{"formula": "Y3In3TiTe8", "sg": "R-3m", "xc": "r2SCAN+rVV10", "formation energy [eV per atom]": -1.05}
{"formula": "NbIrCo₂", "sg": "P4/mmm, no. 123", "case": "biaxially strained by -1.6% in the (110) plane", "xc": "DFT-HSE06", "remark": "without LO-TO splitting", "highest zone-center phonon [cm⁻¹]": 282}
{"formula": "Ag₅MgSbO₆", "sg": "P3̄1c, no. 163", "case": "T = 300 K", "xc": "DFT-r2SCAN", "lattice thermal conductivity within one 100 nm grain (a) [W/(m K)]": 1.6, "lattice thermal conductivity within one 100 nm grain (b) [W/(m K)]": 1.6, "lattice thermal conductivity within one 100 nm grain (c) [W/(m K)]": 2.7}
{"formula": "Ag₂CdSiSeS₃ (110)", "sg": "Cm, no. 8", "case": "top layer a half-occupied layer of Cd, then S, from the bulk band edges", "xc": "DFT-r2SCAN", "surface electron affinity [eV]": 4.44}
{"formula": "Cu₃CdAs₄ (110)", "sg": "I4̄2m, no. 121", "xc": "r2SCAN+rVV10", "surface energy [J/m²]": 0.12}
{"formula": "Li2Nd2Si3", "sg": "Cmcm", "xc": "DFT-r2SCAN", "absorption of a small sphere in water (400 to 700 nm) [μm²/μm³]": 14, "absorption of a small sphere in water (700 to 1350 nm) [μm²/μm³]": 5.3}
{"formula": "CaYPt₂Ga₄", "sg": "Amm2, no. 38", "xc": "DFT-r2SCAN", "electrons per atom (filled shells, Ga 4p)": 2.3, "band centre from the Fermi level (filled shells, Ga 4p) [eV]": -3.07}
{"formula": "Cr₀.₅Ti₀.₅B₂", "sg": "P6/mmm, no. 191", "case": "configurationally random alloy", "xc": "DFT-r2SCAN", "formation energy [eV per atom]": -0.71}
{"formula": "CoNiGe₄", "sg": "Fmmm, no. 69", "case": "neutral germanium self-interstitial (Geᵢ), periodic cell with 24 atoms", "xc": "DFT-r2SCAN", "density of states within about 0.4 eV of the Fermi level [states/eV per atom]": 0.399}
{"formula": "O1-LiTiS₂", "xc": "DFT-r2SCAN", "width of hyperbolic range [eV]": 0.70, "mean interband ε2 from 800 to 2500 nm": 6.3}
{"formula": "NiCr₃(PO₄)₄", "sg": "Pm, no. 6", "xc": "r2SCAN+U", "elastic constant (C44) [GPa]": 69.0, "elastic constant (C55) [GPa]": 60.1, "elastic constant (C66) [GPa]": 58.2, "elastic constant (C15) [GPa]": 0.9, "elastic constant (C25) [GPa]": -0.1, "elastic constant (C35) [GPa]": 6.0}
{"formula": "C₇H₄N₂O₂Se", "sg": "P2₁, no. 4", "xc": "r2SCAN+rVV10", "electrons per atom (filled shells, N 2p)": 2.7, "band centre from the valence band top (filled shells, N 2p) [eV]": -4.88, "electrons per atom (filled shells, Se 4p)": 3.7, "band centre from the valence band top (filled shells, Se 4p) [eV]": -3.17}
{"formula": "Hf₂Ni₉Zn", "sg": "P4/mmm, no. 123", "xc": "DFT-r2SCAN", "nearest neighbours (Ni–Ni) [Å]": 2.48, "nearest neighbours (Ni–Zn) [Å]": 2.48, "nearest neighbours (Hf–Ni) [Å]": 2.59}
{"formula": "Rb2SiBrCl5", "sg": "I4mm", "xc": "r2SCAN+rVV10", "volume [Å³ per atom]": 26.5}
{"formula": "Sr₆Sc₂Al₄O₁₅", "sg": "C2, no. 5", "case": "aluminum vacancy (V(Al)), 4c site (0.19, 0.04, 0.76)", "xc": "r2SCAN with HSE06 band edges", "remark": "further charges may be stable", "zero phonon line (electron capture at charge -2) [eV]": 3.72, "relaxation energy (electron capture at charge -2) [eV]": 1.60, "mean phonon energy (electron capture at charge -2) [meV]": 52, "lower bound on the Huang Rhys factor (electron capture at charge -2)": 30.6, "classical barrier to nonradiative capture (electron capture at charge -2) [eV]": 0.71, "emission peak if radiative (electron capture at charge -2) [eV]": 2.12}
{"formula": "MgCdZnS3", "sg": "Imm2", "xc": "MS2", "computed smallest direct gap [eV]": 2.360}